First-principles data

formula & space group & method & result \\
\hline
BiCuZrS4 & Imma & HSE & theoretical direct gap E$_{g}$^dir 1.12 eV; theoretical band gap including spin-orbit coupling 0.87 eV; theoretical minimum direct band gap with spin-orbit coupling 1.06 eV \\
Zn$_{2}$Ge$_{2}$AsP$_{3}$ & C2, #5 & r²SCANh & theoretical direct gap E$_{g}$^dir 2.00 eV; theoretical band gap including spin-orbit coupling 1.81 eV; D$_{calc}$ 4.51 g/cm³; energy above the convex hull of competing phases 4 meV per atom \\
Sr$_{4}$Zr$_{3}$O$_{10}$ & I4/mmm, #139 & HSE & theoretical direct gap E$_{g}$^dir 5.09 eV; theoretical band gap including spin-orbit coupling 4.78 eV \\
Li$_{3}$Mn$_{3}$Ti$_{2}$O$_{10}$ & P$\bar{1}$, #2 & HSE & theoretical direct gap E$_{g}$^dir 2.95 eV \\